DFT results

We ran MACE-MPA-0 (machine-learned potential) on LuLa3O6 (No. 6) and found that its cell volume is 161.1 Å³ and its number of atoms in the cell is 10.